GAM gives LiCa5Cd5Sn (Imm2) a density of states within about 0.4 eV of the Fermi energy of 0.579 states/eV per atom.

PBEsol gives the point defect In_{Ti} in AlB2-type titanium diboride (P6/mmm) (substitution level 1/8) a density of states within about 0.4 eV of the Fermi energy of 0.160 states/eV per atom.

PBEsol gives Zr2Nb2CN (P4mm) a density of states within about 0.4 eV of the Fermi energy of 0.741 states/eV per atom.

TASK predicts that Hg7Se5Te2 (R-3m) (remark: doubtful) has a density of states within about 0.4 eV of the Fermi energy of 0.378 states/eV per atom.

SG4 predicts that the point defect Ge_{As} in Cu3AsS2Se2 (Fmm2) (substitution level 1/4) has a density of states within about 0.4 eV of the Fermi energy of 0.370 states/eV per atom.

r2SCAN predicts that Hf5Si3 (P63/mcm) has a density of states within about 0.4 eV of the Fermi energy of 0.453 states/eV per atom.

r2SCAN+SOC predicts that HfTiN2Se (C2/m) has a density of states within about 0.4 eV of the Fermi energy of 0.078 states/eV per atom.

rMS-RPBEl predicts that TaTi2Si3C6 (P3m1) (remark: doubtful: the average over energy may be far from the value at the Fermi level itself, and can even change the other way) has a density of states within about 0.4 eV of the Fermi energy of 0.260 states/eV per atom.

PBEsol+SOC predicts that Ru2NiPtO8 (Immm) has a density of states within about 0.4 eV of the Fermi energy of 0.558 states/eV per atom, a maximum site-projected spin moment of 0.993 Bohr magnetons and a largest single-atom μ_orb (magnitude) of 0.064 Bohr magnetons.

r2SCAN+SOC predicts that Mg substituting for Ir in NbIr3 (Pm-3m) (1 in 24) has a density of states within about 0.4 eV of the Fermi energy of 0.417 states/eV per atom.

LDA predicts that CrPd (P4/mmm) has a density of states within about 0.4 eV of the Fermi energy of 1.210 states/eV per atom, a maximum site-projected spin moment of 1.869 Bohr magnetons, a MAE per atom (> 0 for easy axis) of 0.013 meV atom⁻¹, a uniaxial magnetocrystalline anisotropy constant Ku (positive for easy axis) of 0.158 MJ/m³ and an orbital magnetic moment of the most magnetic element of -0.007 Bohr magnetons.

vdW-DF2 predicts that the point defect Sc_{Nb} in NbW6Mo (P4/mmm) (substitution level 1/4) has a density of states within about 0.4 eV of the Fermi energy of 0.447 states/eV per atom.

HSE12s gives Au5Ag6Sn (Immm) a density of states within about 0.4 eV of the Fermi energy of 0.242 states/eV per atom.

r2SCAN predicts that Ce4Mn4SiGe3 (I4mm) (under 5 GPa pressure) has a density of states within about 0.4 eV of the Fermi energy of 1.614 states/eV per atom.

r2SCAN gives VCrB4 (Pmmm) a density of states within about 0.4 eV of the Fermi energy of 0.360 states/eV per atom, a spin polarization near the Fermi level of 4.40 %, a maximum zone-centre vibrational frequency of the computational cell of 936.0 cm^-1, a maximum site-projected spin moment of 1.988 Bohr magnetons and a mixing enthalpy with respect to P6/mmm VB2 and P6/mmm CrB2 of 1.142 meV atom⁻¹.

HISS predicts that the point defect Zn_{Ni} (next to 4 Ni and 8 Pt) in NiPt (C2/m) (substitution level 1/16) (remark: doubtful: the cells may be in different spin or electronic states, so their differences needn't come from the stated change) has a density of states within about 0.4 eV of the Fermi energy of 0.292 states/eV per atom, a spin polarization near the Fermi level of -14.82 %, a net μ_spin per cell of 18.54 Bohr magnetons and a maximum site-projected spin moment of 1.436 Bohr magnetons.

HSE12 gives Sr7Bi3O2 (I4/mmm) a density of states within about 0.4 eV of the Fermi energy of 0.366 states/eV per atom.

HSE06 predicts that Sn substituting for Ga (site 3 of 4) in Mg2ZnGa9 (P4/mmm) (1 in 18) has a density of states within about 0.4 eV of the Fermi energy of 0.296 states/eV per atom.

LDA predicts that Cu4Ge2SeSTe4 (Cm) has a density of states within about 0.4 eV of the Fermi energy of 0.307 states/eV per atom.

HSE06 predicts that ReSnTeS2Se (Cm) (biaxially strained by -1.5% in the (010) plane) has a density of states within about 0.4 eV of the Fermi energy of 0.278 states/eV per atom.

LDA predicts that Cd substituting for Au in Au2Cu13 (P-1) (1 in 4) has a density of states within about 0.4 eV of the Fermi energy of 0.288 states/eV per atom.

r2SCAN+SOC predicts that Y6Ru4AgAu (I4/mmm) has a density of states within about 0.4 eV of the Fermi energy of 0.489 states/eV per atom and a mixing enthalpy with respect to P4/mmm Y3Ru2Au and P4/mmm Y3Ru2Ag of -0.852 meV atom⁻¹.

vdW-DF-C09 predicts that Cd substituting for Au (site 1 of 3) in Y4Au3Al (Pmm2) (1 in 12) has a density of states within about 0.4 eV of the Fermi energy of 0.880 states/eV per atom.

r2SCAN+SOC gives the neutral point defect Mg_{Al} in MgGa2Al2 (I4/mmm) (periodic cell with 45 atoms) (remark: doubtful) a density of states within about 0.4 eV of the Fermi energy of 0.253 states/eV per atom.